OsO2 (P4_2/mnm)
functional: PBE+D3
spin moment of Os: 0.00 μB